Simulation summary

Compound; Space group; Method; Remark; Result
CaMg3Se4; Pm-3m; SevenNet-0 (machine-learned potential); -; "conventional cell volume 179.8 Å³; number of atoms in the cell 8; volume per atom 22.47 Å³"
rhombohedral barium titanium oxide; R3m, #160; optB88-vdW; -; cell volume (hexagonal axes, 15 atoms) 199.0 Å³
Ta12ScAs8S8; R3m, #160; DFT (r2SCAN); -; "cell volume (hexagonal axes) 1575 Å³; number of formula units Z 3; volume per atom 18.10 Å³"
Ba2Sr8Mg intermetallic; C2/m, #12; PET-MAD-S 1.6 (machine-learned potential); -; "volume of the conventional unit cell 1186 Å³; number of formula units Z 2; volume per atom 53.89 Å³"
VNiB (vanadium nickel boride); P-62m, #189; DFT (r2SCAN); -; conventional cell volume (Z = 3) 85.05 Å³
In6P3BiSb2; P3m1, #156; DFT-LDA; -; "volume of the conventional unit cell (12 atoms) 352.3 Å³; volume per atom 29.36 Å³"
rock-salt cesium fluoride; Fm-3m, #225; DFT (r2SCAN); -; "unit cell volume 217.5 Å³; number of atoms in the cell 8; volume per atom 27.19 Å³"
Ca3BAsO3; P63/mmc, #194; MACE-MPA-0 (machine-learned potential); -; "volume of the unit cell (16 atoms) 269.4 Å³; volume per atom 16.84 Å³"
LiNd2O3H; Immm; DFT (PBEsol); -; "volume of the conventional unit cell 155.1 Å³; number of formula units Z 2"
KCoAs (potassium cobalt arsenide); P4/nmm, #129; r2SCAN+rVV10; -; unit cell volume (6 atoms) 151.4 Å³
Dy2TmN3; P-3m1; DFT (r2SCAN); -; conventional cell volume (6 atoms) 85.74 Å³
Cu2NiGeS4; Fmm2; DFT (r2SCAN); -; unit cell volume (32 atoms) 575.7 Å³
ZnPd2In; Fm-3m; hybrid DFT (HSE06); -; "unit-cell volume 254.6 Å³; number of formula units Z 4"
stishovite (silicon dioxide); -; rigid-ion Morse (force field); -; "unit cell volume (Z = 2) 50.12 Å³; volume per atom 8.353 Å³"
Fe5Co3PtNi intermetallic; P4mm, #99; EAM (force field); doubtful: it relaxed to a cell whose proportions differ from the given one's by over 8%; cell volume (10 atoms) 115.0 Å³
ZnAt2; P-3m1, #164; DFT-LDA; -; "unit cell volume 97.25 Å³; number of atoms in the cell 3; volume per atom 32.42 Å³"
zinc-blende MgSe; F-43m; r2SCAN+rVV10; -; unit cell volume (Z = 4) 208.3 Å³
SnSi7C8; R3m, #160; DFT (PBEsol); -; "unit-cell volume (hexagonal axes) 528.3 Å³; number of atoms in the cell 48"
AlB2-type magnesium diboride; -; CHGNet 0.3.0 (machine-learned potential); -; unit cell volume (3 atoms) 28.83 Å³
lutetium scandate; P3m1, #156; PET-OMat-S (machine-learned potential); -; "unit cell volume 60.02 Å³; number of atoms in the cell 5"
elpasolite BiNaCs2F6; Fm-3m, #225; r2SCAN+rVV10; -; "cell volume V 748.0 Å³; number of formula units Z 4"
L12 scandium trialuminide; Pm-3m, #221; DFT (r2SCAN); -; "volume of the unit cell 68.24 Å³; number of formula units Z 1; volume per atom 17.06 Å³"
HfTiC2 (hafnium titanium carbide); Pmmn, #59; PET-OMAD-S (machine-learned potential); -; "volume of the conventional unit cell 88.95 Å³; number of formula units Z 2; volume per atom 11.12 Å³"
scheelite-type barium tungstate; I41/a, #88; r2SCAN+rVV10; -; "volume of the conventional unit cell 396.5 Å³; number of atoms in the cell 24"
RbCr3As3 (rubidium chromium arsenide); P21/m, #11; r2SCAN+rVV10; -; "volume of the conventional unit cell 322.0 Å³; number of atoms in the cell 14"
TmNi4B (thulium nickel boride); P6/mmm, #191; DFT (r2SCAN); -; "unit-cell volume 142.4 Å³; number of atoms in the cell 12"
BaPdNiAl intermetallic; R3m, #160; MACE-MPA-0 (machine-learned potential); -; "cell volume (hexagonal axes) 281.0 Å³; number of formula units Z 3"
BaSiBi2; Cmcm; DFT (r2SCAN); -; cell volume V (Z = 4) 503.2 Å³
MgHfN2 (magnesium hafnium nitride); I41/amd, #141; DFT (r2SCAN); -; "unit-cell volume 178.4 Å³; number of formula units Z 4; volume per atom 11.15 Å³"
Ba3CaBe4(CN2)2N4; P4/nbm; DFT (r2SCAN); -; conventional cell volume (36 atoms) 489.2 Å³
Y4SiGeS2; I-4m2, #119; DFT (r2SCAN); -; "cell volume 374.1 Å³; number of formula units Z 2"
MgInBr2Cl; P4/mmm; hybrid DFT (HSE06); -; volume of the unit cell (5 atoms) 140.8 Å³